Calculated properties

## trigonal Rb₃Fe₅O₉ (rubidium iron oxide) in P-3m1, No. 164
r2SCAN+U results
net moment per formula unit: 0.00 μB

## KFeSeS in C2
r2SCAN+rVV10 results
net moment per formula unit: 0.00 μB